Calculated properties

formula, symmetry, theory, result
F6 Hf1 Sr1, Fm3̄m, mBEEF, unit cell volume 686.9 Å³; number of formula units Z 4; volume per atom 21.46 Å³
Au1 La5 S8, I4̄, optB88-vdW, volume of the conventional unit cell 670.8 Å³; number of atoms in the cell 28
LaSO, I4/mmm, DFT (PBEsol), unit cell volume (Z = 4) 238.3 Å³
Cs4 F19 H2 Hf3 Na1, P2₁/m, DFT (r2SCAN), cell volume V (Z = 2) 980.2 Å³; volume per atom 16.90 Å³
Cs2 In2 O16 Te6, P1̄, DFT (r2SCAN), volume of the conventional unit cell 478.9 Å³; number of formula units Z 1
Al1 As2 B1, P6̄m2, PBE+D3(BJ), volume of the conventional unit cell (Z = 1) 89.55 Å³; volume per atom 22.39 Å³
Hf1 Mo1 S3 Te1, P3m1, rev-vdW-DF2, unit cell volume 128.2 Å³; number of formula units Z 1
Nb1 O4 V1, Pmn2₁, DFT (LDA), unit cell volume (12 atoms) 125.6 Å³; volume per atom 10.47 Å³
In2 Se5 Sn1, P1, HISS, unit cell volume (8 atoms) 268.4 Å³
FeAl, Pm-3m, r²SCANh, unit cell volume (2 atoms) 26.28 Å³
B2 C1 Th1, R3̄m, DFT (r2SCAN), "unit-cell volume (hexagonal axes, 36 atoms) 446.4 Å³; volume per atom 12.40 Å³"
Cd3 Mg2 Te6 Zn1, P4̄m2, DFT (PBEsol), unit cell volume 393.4 Å³; number of formula units Z 1
NaAg3Li4S4, P-43m, DFT (PBE), unit cell volume (12 atoms) 221.5 Å³
Sc6Ti20IrN27, Fm-3m, DFT (r2SCAN), unit cell volume (Z = 4) 2132 Å³
Hf1 Nb1 Sn1, I4mm, optB88-vdW, volume of the unit cell (Z = 2) 125.3 Å³
Br1 Ca1 O2 Pu1, P2₁/m, DFT (r2SCAN), volume of the unit cell 213.4 Å³; number of atoms in the cell 10; volume per atom 21.34 Å³